Computed values

When Ca3Al2Si2 [Immm] is calculated with r²SCAN, the a-axis resistivity at 300 K is 26 uOhm cm, the b-axis resistivity at 300 K is 33 uOhm cm and the c-axis resistivity at 300 K is 300 uOhm cm.
As measured, CdTe (F-43m) has a refractive index of 2.67 (at 2000 nm). We ran r²SCAN on CdTe (on the r2SCAN+rVV10 structure) (remark: of the electrons alone, at long wavelengths) and found that its refr. index is 2.74 and its linear birefringence is 0.000.
We ran r²SCAN on MgInGaS4 [I-4] and found that its incompressibility is 39 GPa.
We ran r²SCAN on VMo [Fd-3m] and found that its volume per atom is 14.4 Å³/atom.
When Sr2TeBr2 [R-3m] (+2.25% uniaxial strain along [0001]) is calculated with HSE06+D3, the computed minimum direct energy gap is 3.997 eV, the E_strain is 0.615 meV/atom and the uniaxial tensile stress (negative in compression) is 0.264 GPa.
When Sc2Ni6Si [C2/m] is calculated with r²SCAN, the R at λ = 450 nm is 56 %, the R at λ = 550 nm is 57 %, the R at λ = 633 nm is 60 % and the R at λ = 650 nm is 61 %.
We ran r²SCAN on ordered ScSe0.8S0.2 [I4/m] and found that its spectral position of the reflectivity minimum is 430 nm and its dip reflectance is 9 %.
When Ba2CeSnO6 [Fm-3m] is calculated with r²SCAN, the convex hull distance ΔE_hull is 0.0 meV/atom, the cohesive energy E_c is 5.80 eV per atom, the crystal density is 6.64 g/cc and the E_form (SOC) is -2.966 eV per atom.
We ran HSE on germanium at the phosphorus position (Ge_P) in monoclinic ZnP2 (site 4e at 0.08 0.74 0.89) and found that its emission bandwidth at 300 K for hole capture by a center of charge -1 is 0.24 eV.
We ran r²SCAN on KPrF4 [Pnma] and found that its electric field gradient V_zz at K is 1.35 ×10²¹ V/m², its asymmetry parameter of the electric field gradient at K is 0.82, its magnitude of e²qQ/h at the K site is 1.97 MHz and its K NQR frequency ν_NQR (highest line) is 1.09 MHz.
We ran r²SCAN on Sr4Pd3Pt [Pmm2] and found that its shear modulus G is 21.9 GPa, its Young's modulus E is 56.7 GPa, its Poisson's ratio is 0.29, its crystal density is 6.67 g/cc, its hydrostatic bulk modulus is 45.6 GPa and its universal anisotropy is 0.24.
When La5PtSb2 [Pbam] is calculated with r2SCAN+rVV10, the Im ε_inter at ħω = 0.5 eV is 83, the Im ε_inter at ħω = 0.75 eV is 61, the Im ε_inter at ħω = 1 eV is 29, the Im ε_inter at ħω = 1.25 eV is 19, the Im ε_inter at ħω = 1.5 eV is 14 and the Im ε_inter at ħω = 2 eV is 11.
We ran HSE06+SOC on Ba2SrAl2As4 [C2/m] and found that its relaxation-time-normalized electrical conductivity of the undoped crystal at 600 K is 0.0038 ×10¹⁸ per Ω m s and its relaxation-time-normalized electrical conductivity of the undoped crystal at 900 K is 0.083 ×10¹⁸ per Ω m s.
We ran r2SCAN+rVV10 on C4H6ClLiO6 [P-1] and found that its convex hull distance ΔE_hull is 595 meV/atom, its cohesive energy E_c is 4.14 eV per atom and its crystal density is 1.81 g/cc.
When ZrGa3 [I4/mmm] is calculated with r²SCAN, the mean imaginary part of the interband dielectric function from 800 to 2500 nm is 16.
We ran r²SCAN on Zn2PdO4 [Imma] (at 300 K) and found that its 50% thermal conductivity accumulation frequency is 56 cm^-1 and its 90% thermal conductivity accumulation frequency is 178 cm^-1.